Calculations on Cu$_{3}$SbSe$_{4}$ [I$\bar{4}$2m] with r2SCAN yield a N(E$_{F}$) with SOC of 0.23 per eV per atom.
With r2SCAN, we obtain for BaCaTiO$_{4}$ [P2$_{1}$/c] a cell volume per atom of 16.1 Å³ per atom.
With r²SCAN+rVV10, we obtain for GdAsTe [Pnma] a largest sphere-integrated spin magnetic moment of 7.05 μ_B and an energy difference E$_{non}$-AM − E$_{AM}$ between the most stable non-altermagnetic and altermagnetic orders of -4.2 meV per magnetic atom.
With HSE06+SOC, we obtain for electrons in CdZr$_{4}$(PO$_{4}$)$_{6}$ [R$\bar{3}$] (remark: The electrons are so heavy that they may hop rather than move in bands, which the calculation assumes) a peak thermoelectric power factor per relaxation time at 300 K of 0.69 ×10¹⁰ W/(m K² s), a peak thermoelectric power factor per relaxation time at 600 K of 0.38 ×10¹⁰ W/(m K² s) and a peak thermoelectric power factor per relaxation time at 900 K of 0.48 ×10¹⁰ W/(m K² s).